{"formula": "Ni5Cu2Zn2", "sg": "P-1", "xc": "r2SCAN meta-GGA", "unit cell volume (Z = 1) [Å³]": 100.4, "volume per atom [Å³]": 11.15}
{"formula": "Rb₂TaMnF₆", "sg": "Fm3̄m", "xc": "SCAN", "volume of the conventional unit cell [Å³]": 625.3, "number of formula units Z": 4}
{"formula": "HeB₁₂", "sg": "R3̄m", "xc": "r2SCAN meta-GGA", "cell volume V (hexagonal axes, 39 atoms) [Å³]": 267.9, "volume per atom [Å³]": 6.870}
{"formula": "SrU₂O₇", "sg": "R3̄m", "xc": "r2SCAN meta-GGA", "volume of the unit cell (hexagonal axes) [Å³]": 400.8, "number of formula units Z": 3}
{"formula": "Cd₃GeS₃Te", "sg": "Amm2", "xc": "r2SCAN meta-GGA", "unit-cell volume [Å³]": 421.8, "number of formula units Z": 2}
{"formula": "YP", "sg": "Fm3̄m", "xc": "DFT (PBEsol)", "conventional cell volume (8 atoms) [Å³]": 176.0}
{"formula": "InTi₄NiSe₈", "sg": "F4̄3m", "xc": "PET-OMat-S (machine-learned potential)", "unit cell volume [Å³]": 1232, "number of formula units Z": 4}
{"formula": "Hf₃Ag₅", "sg": "P4/mmm", "xc": "r2SCAN meta-GGA", "conventional cell volume [Å³]": 152.3, "number of formula units Z": 1, "volume per atom [Å³]": 19.04}
{"formula": "Si3C2Ge", "sg": "P3m1", "xc": "DFT (PBEsol)", "cell volume V [Å³]": 155.7, "number of atoms in the cell": 12}
{"formula": "Ag₃Sn", "sg": "P3̄m1", "xc": "DFT-LDA", "unit cell volume (Z = 1) [Å³]": 73.26}
{"formula": "MgZn₄Te₅", "sg": "I4̄", "xc": "DFT-LDA", "cell volume (20 atoms) [Å³]": 568.2, "volume per atom [Å³]": 28.41}
{"formula": "LaNi₂Sn₂", "sg": "I4/mmm", "xc": "RPBE", "volume of the unit cell (10 atoms) [Å³]": 217.1}
{"formula": "Sc₃Mn₂IrSnGe₂", "sg": "Amm2", "xc": "DFT (PBEsol)", "conventional cell volume (Z = 2) [Å³]": 305.6}
{"formula": "CsKH₂Br₄", "sg": "I422", "xc": "HSE06 hybrid DFT", "unit cell volume [Å³]": 528.3, "number of atoms in the cell": 16}
{"formula": "PrInSe₂", "sg": "Amm2", "xc": "DFT (PBEsol)", "volume of the conventional unit cell (8 atoms) [Å³]": 195.7, "volume per atom [Å³]": 24.47}
{"formula": "Pt₂SiGe", "sg": "Pmc2₁", "xc": "DFT (PBEsol)", "unit cell volume [Å³]": 124.4, "number of atoms in the cell": 8}